Computed values

We ran PBEsol on NaAu (space group Cmcm) and found that its unit cell volume is 157.8 Å³ and its number of atoms in the cell is 8.

When Ti4GeN2 (space group Cmcm) is calculated with PET-OMAD-S (machine-learned potential), the unit cell volume (Z = 4) is 336.7 Å³ and the volume per atom is 12.02 Å³.

We ran r2SCAN on ZrAsTe (space group Immm, #71) and found that its unit cell volume (12 atoms) is 289.7 Å³ and its volume per atom is 24.14 Å³.

When PdHf2O6 (space group Pnma, #62) is calculated with HSE06, the unit cell volume is 400.7 Å³, the number of formula units Z is 4 and the volume per atom is 11.13 Å³.

We ran r²SCAN+rVV10 on CsBiCuBr6 (space group P1, #1) and found that its unit cell volume is 299.8 Å³ and its number of formula units Z is 1.

When Np2Tc3Si4 (space group P21/c, #14) is calculated with r2SCAN, the unit cell volume (18 atoms) is 302.9 Å³.

When Tc2Si (space group I4/mmm) is calculated with r2SCAN, the unit cell volume (6 atoms) is 79.02 Å³ and the volume per atom is 13.17 Å³.

We ran HSE06 on La3AlO6 (space group R-3, #148) and found that its unit cell volume (hexagonal axes) is 914.4 Å³ and its number of atoms in the cell is 60.

We ran MACE-MPA-0 (machine-learned potential) on NbSn2 (space group I4/mcm, #140) and found that its unit cell volume (12 atoms) is 271.6 Å³.

When CoScF6 (space group P21/c, #14) is calculated with r²SCAN+U, the unit cell volume (16 atoms) is 215.7 Å³.

We ran SevenNet-0 (machine-learned potential) on Mg2GaBiO6 (space group R3, #146) and found that its unit cell volume (hexagonal axes, 30 atoms) is 344.3 Å³.

We ran r²SCAN+rVV10 on ScTaO3S (space group C2/m, #12) and found that its unit cell volume (24 atoms) is 320.2 Å³.